DFT (r2SCAN) run on orthorhombic BiAg5S4 (Pmmn) finished: electron effective mass mn* (density of states) = 0.28 m_0, effective DOS Nc (T = 300 K) = 3.7e+18 cm⁻³, energy offset of the second conduction band from the first = 0.66 eV, hole mass = 0.55 m_0, mdh* = 1.3 m_0, effective DOS Nv (T = 300 K) = 3.5e+19 cm⁻³
r2SCAN+rVV10 run on trigonal SiO2(01-11)/sillenite-type Bi12GeO20(100) junction finished: shortest interatomic distance across the interface = 1.63 Å
DFT (r2SCAN) run on tetragonal VTi2Hf (P4/mmm) finished: maximum sphere-projected spin moment = 2.18 μB
DFT (r2SCAN) run on orthorhombic AgPd2Sr2 (Immm) finished: elastic stiffness C44 = 18.2 GPa, elastic stiffness C55 = 18.8 GPa, elastic stiffness C66 = 35.0 GPa
hybrid DFT (HSE06) run on hexagonal Zr2S (P63/mmc) finished: N(E) within ~0.2 eV of EF = 0.305 states/eV per atom
DFT (r2SCAN) run on beta-Ca2(SO4)2·H2O finished: conduction-band effective mass = 0.64 m_0
DFT-PBEsol run on tetragonal WBaSe4 (I41/amd) finished: frequency of the lowest Γ-point optical mode (negative values denote imaginary frequencies) = -25.87 1/cm
DFT (r2SCAN) run on HfTiGe (P-62m), (10-10) surface, 18.2 Å film finished: mean nearest-neighbour (NN) spacing = 2.663 Å, film thickness (nucleus to nucleus) = 16.75 Å, shortest interatomic distance = 2.551 Å
r2SCAN+rVV10 run on KCd5Cl11 (C2/m) finished: n(K 3p) per atom summed over filled states = 6.0, band center ε_3p − E_VBM of occupied K states = -11.75 eV, n(Cd 4d) per atom summed over filled states = 10, band center ε_4d − E_VBM of occupied Cd states = -6.83 eV, n(Cl 3p) per atom summed over filled states = 5.7, band center ε_3p − E_VBM of occupied Cl states = -1.62 eV
DFT (r2SCAN) run on Pt3Cu4 (R3) finished: atomic volume = 13 A^3/atom
r2SCAN+D3(BJ) run on MoCl6 (P-31m), at 2 GPa finished: frequency of the lowest Γ-point optical mode (negative values denote imaginary frequencies) = 93.65 1/cm
HISS run on LaFe2SiP (I4mm) finished: atomic volume = 15 A^3/atom
DFT-PBEsol run on monoclinic B2In2PAs3 (Cm) finished: enthalpy of formation = 0.2 eV atom⁻¹
DFT (r2SCAN) run on D019 Rh3Mo finished: optical reflectivity R at 450 nm = 73 %, optical reflectivity R at 550 nm = 68 %, optical reflectivity R at 633 nm = 67 %, optical reflectivity R at 650 nm = 67 %
hybrid DFT (HSE06) run on RbNdGeS4 (P21/m) (remark: 4f levels left out) finished: computed band gap Eg = 3.1 eV
hybrid DFT (HSE06) run on rhombohedral Cs4GeBr6 (R-3c) finished: computed smallest direct band-gap energy Eg,dir = 4.34 eV, bandgap calculated with spin–orbit coupling (SOC) = 4.31 eV
DFT (r2SCAN) run on monoclinic Cu4SiGeSe6 (Cm) finished: largest normal-mode wavenumber at the simulation cell's Brillouin-zone center = 412.9 1/cm, alloy formation enthalpy from the Imm2 parent compounds Cu2GeSe3 and Cu2SiSe3 = -1.370 meV atom⁻¹
DFT (r2SCAN) run on cubic BiSnIr (F-43m) finished: g(EF) = 0.58 per eV per atom
DFT (r2SCAN) run on monoclinic Cu2PtLa2 (C2/m) finished: DOS(EF) (with SOC) = 0.58 per eV per atom, SOC-corrected cohesive energy = 4.69 eV atom⁻¹
BLYP run on olivine lithium magnesium orthophosphate finished: static dielectric constant κ = 9; vs experiment: static permittivity 6.4 (ceramic, sintered at 950 C for 2 h)
r2SCAN+rVV10 run on monoclinic SnIn4S7 (Pc) finished: bulk modulus B0 = 26 GPa
DFT-PBEsol run on tetragonal CdAg2SiTe4 (I-42m), (100)-oriented surface, 15.7 Å slab finished: γ_surf = 0.5 J m-2
the study of a magnetic slab (r2SCAN) run on cubic perovskite strontium chromite, face: (0 0 1) finished: surface enhancement of the magnetic moment of the most magnetic element = -0.31 μB
r2SCAN+D3(BJ)+SOC run on HfZrCS (P-3m1), neutral C interstitial, 32-atom cell, from the pure elements finished: ΔEf = 3.0 eV